Computed values

r²SCAN with spin-orbit coupling, self-consistent predicts that Mn4Ir2Zn2C [P4/mmm] has a MAE per unit volume K in r2SCAN with self-consistent spin-orbit coupling of -6.16 MJ/m³ and a self-consistent r2SCAN magnetic anisotropy energy per magnetic atom of -1.121 meV.